r2SCAN predicts that La2Rh3PdSn2 in No. 156 has a mean atoms-in-molecules (AIM) basin volume for La of 21.4 Å³, a mean atoms-in-molecules (AIM) basin volume for Rh of 21.3 Å³, a mean atoms-in-molecules (AIM) basin volume for Pd of 21.1 Å³ and a mean atoms-in-molecules (AIM) basin volume for Sn of 21.8 Å³.

r2SCAN predicts that LaPdHg in No. 189 has a mean atoms-in-molecules (AIM) basin volume for La of 22.3 Å³, a mean atoms-in-molecules (AIM) basin volume for Pd of 23.2 Å³ and a mean atoms-in-molecules (AIM) basin volume for Hg of 25.9 Å³.

r2SCAN+rVV10 predicts that Pt3Bi4 in No. 12 has a mean atoms-in-molecules (AIM) basin volume for Pt of 23.0 Å³ and a mean atoms-in-molecules (AIM) basin volume for Bi of 25.7 Å³.

r2SCAN gives VRu3Si2 in P4/mmm a mean atoms-in-molecules (AIM) basin volume for V of 9.3 Å³, a mean atoms-in-molecules (AIM) basin volume for Ru of 15.8 Å³ and a mean atoms-in-molecules (AIM) basin volume for Si of 9.7 Å³.

r2SCAN+rVV10 predicts that LaPuO2Br2 in No. 99 has a mean atoms-in-molecules (AIM) basin volume for La of 19.0 Å³, a mean atoms-in-molecules (AIM) basin volume for Pu of 19.2 Å³, a mean atoms-in-molecules (AIM) basin volume for O of 12.4 Å³ and a mean atoms-in-molecules (AIM) basin volume for Br of 30.6 Å³.

r2SCAN+rVV10 gives C17H16Cl2N2 in P-1 a mean atoms-in-molecules (AIM) basin volume for C of 10.2 Å³, a mean atoms-in-molecules (AIM) basin volume for H of 6.5 Å³, a mean atoms-in-molecules (AIM) basin volume for N of 16.2 Å³ and a mean atoms-in-molecules (AIM) basin volume for Cl of 31.0 Å³.

r2SCAN predicts that Ag2ZnGa5 in C2/m has a mean atoms-in-molecules (AIM) basin volume for Ag of 18.7 Å³, a mean atoms-in-molecules (AIM) basin volume for Zn of 15.2 Å³ and a mean atoms-in-molecules (AIM) basin volume for Ga of 16.9 Å³.

r2SCAN gives In3Ga in No. 59 a mean atoms-in-molecules (AIM) basin volume for In of 25.8 Å³ and a mean atoms-in-molecules (AIM) basin volume for Ga of 22.4 Å³.

r2SCAN+rVV10 gives Ba2TaSe2S2 in No. 139 a mean atoms-in-molecules (AIM) basin volume for Ba of 26.5 Å³, a mean atoms-in-molecules (AIM) basin volume for Ta of 12.8 Å³, a mean atoms-in-molecules (AIM) basin volume for Se of 37.5 Å³ and a mean atoms-in-molecules (AIM) basin volume for S of 24.0 Å³.

r2SCAN+rVV10 gives PtF4 in P2/c a mean atoms-in-molecules (AIM) basin volume for Pt of 12.6 Å³ and a mean atoms-in-molecules (AIM) basin volume for F of 13.5 Å³.

r2SCAN+rVV10 gives C8H7Br3N2O3 in No. 2 a mean atoms-in-molecules (AIM) basin volume for C of 7.8 Å³, a mean atoms-in-molecules (AIM) basin volume for H of 4.5 Å³, a mean atoms-in-molecules (AIM) basin volume for O of 18.0 Å³, a mean atoms-in-molecules (AIM) basin volume for N of 13.1 Å³ and a mean atoms-in-molecules (AIM) basin volume for Br of 34.0 Å³.

r2SCAN+U predicts that Ra2GdUO6 in No. 225 has a mean atoms-in-molecules (AIM) basin volume for Ra of 27.6 Å³, a mean atoms-in-molecules (AIM) basin volume for Gd of 14.0 Å³, a mean atoms-in-molecules (AIM) basin volume for U of 14.8 Å³ and a mean atoms-in-molecules (AIM) basin volume for O of 15.1 Å³.